Simulation summary

Fluorine substituting for sulfur (F(S)) in hexagonal calcium zinc oxysulfide (P6_3mc) was studied in r2SCAN with HSE06 band edges (remark: further charges may be stable), where its zero-phonon line energy E_ZPL for capture of a hole by the defect with charge -1 equals 2.06 eV, its Franck–Condon shift for hole capture at charge -1 equals 1.25 eV, its average phonon energy for hole capture in charge state -1 equals 29 meV, its lower-bound Huang-Rhys factor for capture of a hole by the defect with charge -1 equals 43.1, its classical hole capture barrier (q = -1) equals 0.13 eV and its peak photon energy emitted if hole capture by the -1 charge state is radiative equals 0.81 eV.